Simulation summary

Within r²SCAN+rVV10, trigonal KDyMgCl₆ (space group No. 163) (remark: 4f levels left out) is found to have an energy above the convex hull of 22 meV atom⁻¹ and a density of 2.85 g/cc.
Within PBE0, a pair made of a Mo substitutional on In and a Zn substitutional on In in bixbyite In₂O₃ is found to have a transition level ε(2+/+) measured from the VBM of 2.34 eV.
Within r²SCAN with HSE06 band edges, the Cu self-interstitial in monoclinic Cu₃PSe₃S (space group No. 8) is found to have a zero-phonon line for hole capture in charge state 0 of 0.91 eV, a relaxation energy for hole capture in charge state 0 of 0.37 eV, an emission peak energy for radiative hole capture in charge state 0 of 0.54 eV and a photoluminescence linewidth at 300 K for recombination of a valence-band hole with the defect in charge state 0 of 0.33 eV.
Within r²SCAN+rVV10, monoclinic BaSn₂Cl₆ (space group No. 12) is found to have a magnetization M of 0.00 μB/atom.
Within HSE06, orthorhombic Zr₈Fe₃Pt (space group No. 21) ([001]–[010] shear strain: +3.6%) is found to have a computed bandgap of 0.00 eV.
Within r²SCAN, cubic Sc₂CoNi (space group No. 225) is found to have a PDOS(E_F) of scandium 3d orbitals per eV per atom of Sc of 0.35, a PDOS(E_F) of cobalt 3d orbitals per eV per atom of Co of 0.12 and a PDOS(E_F) of nickel 3d orbitals per eV per atom of Ni of 0.11.
Within HSE06, rhombohedral Sr₂EuBiO₆ (space group No. 148) is found to have a computed bandgap of 3.34 eV.
Within PBEsol, tetragonal YHf₄Fe₅ (space group No. 123) is found to have a reflectance at 589 nm of 52.83 %, a refractive index at a wavelength of 589 nm of 3.979, an extinction coefficient k at 589 nm of 2.992, a refractive index at a wavelength of 193 nm of 1.515 and an extinction coefficient k at 193 nm of 3.050.
cubic Ba₂LaVO₆ (space group No. 225) was studied in HSE06, where its computed bandgap equals 2.92 eV.
Within r²SCAN+rVV10, orthorhombic BaGd₂Te₄ (space group No. 62) (for T = 300 K) is found to have a median mean free path of heat carriers of 26 nm, a median velocity of the phonons responsible for heat conduction of 1.5 km/s and a median relaxation time τ of the heat carriers of 14 ps.
BiCd(BF4)F6 (space group P21/c) was studied in r²SCAN, where its CBM effective mass equals 0.98 m₀.
P63/mmc Be(10-10) on C2/c Rb2PaF7(001) was studied in r²SCAN+rVV10 (remark: this method failed a lab check: work of separation), where its W_sep equals 0.69 J/m^2.